Q: What does PET-OMat-S (machine-learned potential) give for VO2 (I41/amd, tetragonal)?
A: The cell volume V is 136.9 Å³ and the number of atoms in the cell is 12.

Q: What does r²SCAN give for Fe (Fm-3m, cubic) (remark: doubtful)?
A: The cell volume V (4 atoms) is 39.74 Å³.

Q: What does GGA-PBEsol give for Ti2SnC MAX phase?
A: The cell volume V (8 atoms) is 116.3 Å³.

Q: What does PBE+D3(BJ) give for PdAs2 (I4/mmm, tetragonal)?
A: The cell volume V is 101.9 Å³, the number of formula units Z is 2 and the volume per atom is 16.98 Å³.

Q: What does optB88-vdW give for LaPdGa2Si (I4mm, tetragonal)?
A: The cell volume V (Z = 2) is 201.2 Å³ and the volume per atom is 20.12 Å³.

Q: What does r2SCAN+rVV10 give for LuCoC (P42/mmc, tetragonal)?
A: The cell volume V (Z = 2) is 84.72 Å³.

Task: estimate the r²SCAN result for LaFe2SiP (I4mm, tetragonal).
Answer: cell volume V 158.5 Å³ and number of atoms in the cell 10

Task: estimate the r2SCAN+rVV10 result for BiSbTe3 (R3m, rhombohedral).
Answer: cell volume V (hexagonal axes, 15 atoms) 509.3 Å³

Q: What does HISS give for TaInSe2 (P-6m2, hexagonal)?
A: The cell volume V is 94.06 Å³ and the number of formula units Z is 1.

Task: estimate the r²SCAN result for Sc2ZnN (P63/mmc).
Answer: cell volume V (Z = 2) 126.1 Å³

Q: What does rigid-ion Morse (force field) give for cubic CaGeO3 perovskite?
A: The cell volume V (Z = 1) is 52.59 Å³.

Task: estimate the HSE result for MgGa3 (Pm-3m).
Answer: cell volume V (4 atoms) 72.87 Å³